formula & space group & method & unit cell volume (hexagonal axes, 90 atoms) [Å³] \\
\hline
Cs₃Sc₈Se₁₆Zr₃ & R3m & GGA-PBEsol & 2235 \\